Computed values

Calculations on intermetallic NiCu$_{8}$ (P$\bar{3}$m1, trigonal) with r2SCAN yield a formation energy from the elements of 0.01 eV atom⁻¹.

With r2SCAN, we obtain for the gadolinium manganese nitride Gd$_{2}$MnN$_{2}$ (I4/mmm, tetragonal) a formation energy from the elements of -1.41 eV atom⁻¹.

With RPBE, we obtain for hafnium tin carbide MAX phase (P6$_{3}$/mmc, hexagonal) a formation energy from the elements of -0.70 eV atom⁻¹.

With LDA, we obtain for TlSeO2F (P21/m) (remark: doubtful: it includes the strain energy of another functional's geometry) a formation energy from the elements of -1.28 eV atom⁻¹.

Calculations on intermetallic Hf$_{2}$Ga (I4/mcm, tetragonal) with OFR2 yield a formation energy from the elements of -0.44 eV atom⁻¹.

Calculations on Ta$_{3}$Se$_{2}$S$_{4}$ (P3m1, trigonal) with r²SCAN+rVV10 yield a formation energy from the elements of -1.10 eV atom⁻¹.

With r²SCAN+rVV10, we obtain for the cesium potassium calcium iodide Cs$_{3}$K$_{3}$CaI$_{8}$ (R$\bar{3}$m, rhombohedral) a formation energy from the elements of -1.74 eV atom⁻¹.

With RPA@r²SCAN, we obtain for Ta₂WCN₂ (Amm2) a formation energy from the elements of -0.89 eV atom⁻¹.